According to DFT-r2SCAN, Y3Pt5Si (Imma) has an E above hull of 0.0 meV atom⁻¹, an energy of cohesion of 6.34 eV per atom, a DOS at EF of 0.44 per eV per atom, a bare electronic specific heat coefficient γ of 9.36 mJ/(mol K²), a ρ_calc of 12.41 g/cm³ and a SOC-corrected formation energy of -1.263 eV per atom.

At the DFT-r2SCAN level, monoclinic IrNi (C2/m, #12) shows an E above hull of 27 meV atom⁻¹, an energy of cohesion of 5.88 eV per atom, a DOS at EF of 1.09 per eV per atom, a bare electronic specific heat coefficient γ of 5.16 mJ/(mol K²), a ρ_calc of 16.74 g/cm³ and a SOC-corrected formation energy of -0.007 eV per atom.

According to DFT-r2SCAN, cubic Au2Na6O (Fm-3m, #225) has an E above hull of 64 meV atom⁻¹, an energy of cohesion of 2.37 eV per atom, a DOS at EF of 0.24 per eV per atom, a bare electronic specific heat coefficient γ of 5.13 mJ/(mol K²), a ρ_calc of 4.53 g/cm³ and a SOC-corrected formation energy of -0.557 eV per atom.

At the DFT-r2SCAN level, monoclinic Au3Ga2Sr (C2/m, #12) shows an E above hull of 27 meV atom⁻¹, an energy of cohesion of 3.51 eV per atom, a DOS at EF of 0.35 per eV per atom, a bare electronic specific heat coefficient γ of 4.92 mJ/(mol K²), a ρ_calc of 10.91 g/cm³ and a SOC-corrected formation energy of -0.560 eV per atom.